trigonal NiGa2Se4 (P-3m1, No. 164) was studied in r2SCAN+rVV10, where its hole mass (in the ab plane) equals 2.8 m_e and its hole mass (along c) equals 10 m_e.
TlPF6 (R-3m) was studied in r²SCAN, where its hole mass (in the ab plane) equals 1.7 m_e and its hole mass (along c) equals 2.5 m_e.
Within r2SCAN+rVV10, CsCuPS4 (I4/mcm) is found to have a hole mass (in the ab plane) of 5.9 m_e and a hole mass (along c) of 3.8 m_e.
rhombohedral GaMo4Se8 was studied in r²SCAN, where its hole mass (in the ab plane) equals 6.7 m_e and its hole mass (along c) equals 8.1 m_e.
Within r²SCAN, monoclinic NaErP4O12 (P21/c, No. 14) is found to have a hole mass (normal to the ab plane) of 3.7 m_e and a hole mass (along b) of 10 m_e.
Within r2SCAN+U, FeVAsO6 (P42nm) is found to have a hole mass (in the ab plane) of 6.4 m_e and a hole mass (along c) of 26 m_e.
Within r2SCAN+rVV10, monoclinic C6H18N2O6S2Zn (C2/c, No. 15) is found to have a hole mass (at 16° from c) of 14 m_e.
Within r²SCAN, Ra2(NO3)(OH)3 (P-62m) is found to have a hole mass (in the ab plane) of 1.8 m_e and a hole mass (along c) of 0.84 m_e.